Calculated properties

SrCuSi (space group P-6m2); r²SCAN; fraction of incident sunlight absorbed by an opaque specimen: 40 %; spectral extent of optical hyperbolicity: 0.63 eV; average imaginary part of the interband relative permittivity (800–2500 nm): 15